Calculated properties

Pt6CuGdO8 (Pm-3)
functional: PBE+U
unit cell volume: 200.2 Å³
number of formula units Z: 1

PbNb2O6 (P21/c)
functional: r2SCAN
unit cell volume: 240.3 Å³
number of atoms in the cell: 18